Crystal  Space group  Case  Theory  Remark  Result
Cl12La7Pd  P-1  -  r2SCAN+rVV10  -  saturation magnetization 0.059 T
cubic Ba2MgWO6(111)/tetragonal CdAs2(110) interface  -  -  r2SCAN+rVV10  -  W_sep 1.25 J m-2; minimum distance across the interface d_min 2.19 Å; interfacial dipole -1.80 eV
AlF6Y  Fm-3m  F_i  HSE06  -  transition level ε(0/+) measured from the VBM 0.39 eV; transition level ε(0/+) measured down from the CBM 9.17 eV; transition level ε(-/0) measured from the VBM 2.94 eV; transition level ε(-/0) measured down from the CBM 6.62 eV
GaPd14Te  Amm2  -  r²SCAN  -  principal EFG component Vzz at the Ga site 5.69 ×10²¹ V/m²; asymmetry parameter η of the Ga EFG tensor 0.86; absolute value of the nuclear quadrupole coupling constant of gallium 23.5 MHz; highest NQR transition frequency for Ga 13.2 MHz; principal EFG component Vzz at the Te site -6.79 ×10²¹ V/m²; asymmetry parameter η of the Te EFG tensor 0.83
Cd2SSe(001) surface  I-42d  half a layer of Cd termination above SeS  r2SCAN+rVV10  -  shift of the outer Cd atoms toward the vacuum, relative to the slab midplane -1.25 Å
Ga2InLa8  C2/m  -  r²SCAN  -  N_5d(EF) of La in states/(eV·La atom) 0.85; N_4f(EF) of La in states/(eV·La atom) 0.094; N_5s(EF) of In in states/(eV·In atom) 0.031; N_5p(EF) of In in states/(eV·In atom) 0.29; N_4s(EF) of Ga in states/(eV·Ga atom) 0.018; N_4p(EF) of Ga in states/(eV·Ga atom) 0.26
CuHfPt2  P4/mmm  -  r²SCAN  -  colour parameter L* 77; color coordinate a* -5; yellowness (b*) 2; C*ab 5
tungstenite (tungsten disulphide)  P63/mmc  V_W  HSE06  another spin is within 0.1 eV  M_tot (q = -2) 2 Bohr magnetons
AsNa2O4Y  P2/m  -  LAK  doubtful: it includes the strain energy of another functional's geometry  enthalpy of formation -2.15 eV atom⁻¹
Ba2LaInS5  Cmc21  at 300 K  r2SCAN+rVV10  -  phonon frequency below which 50% of the heat is carried for a grain size of 100 nm 59 cm⁻¹; phonon frequency below which 90% of the heat is carried for a grain size of 100 nm 123 cm⁻¹
ClIn7LiO32V7  P1  -  r2SCANh  -  calculated energy gap 4.54 eV
monoclinic hafnia  -  nearest-neighbor La_Hf–C_O pair  HSE06  -  M_tot (q = +3) 0 Bohr magnetons; M_tot (q = +2) 1 Bohr magnetons; M_tot (q = 0) 1 Bohr magnetons; M_tot (q = -1) 0 Bohr magnetons; M_tot (q = -2) 1 Bohr magnetons; M_tot (q = -3) 0 Bohr magnetons